Computed values

r2SCAN predicts that Ta11Au2C9 [R3m, #160] has a ΔH_f of -0.64 eV atom⁻¹.
r2SCAN gives a neutral V_O center (on the site with bonds of Hf 2.12, Hf 2.14, Hf 2.23, Hf 2.24 Å) in polar orthorhombic HfO2 (charge state 0) (remark: this method missed its lab check) an E_form vs. ½ O2(g) of 6.57 eV.
r2SCAN gives Sr2Ru2O7 [Fd-3m] a bare intraband plasma frequency ħω_p of 1.31 eV, an α_s (opaque sample) of 67 %, a luminous transmittance T_lum for a 10 nm thin film of 47 % and an average interband contribution to Im(ε) in the 800–2500 nm range of 4.7.
r2SCAN predicts that ScNi4Al3 [R-3m, #166] has a rigidity modulus of 68.2 GPa, an E-modulus of 178 GPa, a ν of 0.31, a ρ_calc of 5.91 g/cm3, a B of 153 GPa and a Ranganathan–Ostoja-Starzewski anisotropy index of 0.91.
r2SCAN+rVV10 predicts that BaSr2As6 [Cmmm, #65] has a small-sphere absorption in water over the 400–700 nm range of 14 μm²/μm³ and a small-sphere absorption in water over the 700–1350 nm range of 11 μm²/μm³.
r2SCAN predicts that PtIn2 [Fm-3m, #225] (uniaxial [110] strain of +2.25%, laterally clamped) has a density of electronic states g(E) within roughly 0.2 eV on either side of the Fermi level of 0.370 states/eV per atom, a mean magnitude of the group velocity on the Fermi surface of 11.67 10⁵ m/s, an E(ε) − E(0) of 5.305 meV per atom and a σ (uniaxial, tension positive) of 3.312 GPa.
r2SCAN gives BaCaTi2N4 [P4mm, #99] an optical dielectric constant of 7.64, a lattice contribution to the permittivity ε_latt of 44.2, a n of 2.76, a double refraction of 0.195, a below-gap reflectance of 0.220 and an electronic polarizability of 19.4 Å³ per formula unit.
r2SCAN gives Ru3Zn2Si [P-3m1, #164] a cell volume per atom of 13.0 Å³/atom.
r2SCAN+rVV10 gives EuI2 [Pnma, #62] a NN Eu–I separation of 3.26 Å.
r2SCAN+rVV10 gives the (001) face of Sn5Te4Se [I4/m, #87] a VBM depth below vacuum of 4.43 eV.
r2SCAN+rVV10 predicts that AlSe [C2/m] has an average Al vibrational frequency ω_av of 288 cm^-1 and an average Se vibrational frequency ω_av of 143 cm^-1.
r2SCAN predicts that the (001) surface of LaSF [P4/nmm] (ending in S over La, from the bulk band edges) has a conduction band minimum below the vacuum level of 4.70 eV.